{"compound": "TaTi3N4", "space_group": "Pmm2", "method": "PBEsol", "volume of the conventional unit cell [Å³]": 78.84, "number of formula units Z": 1, "volume per atom [Å³]": 9.855}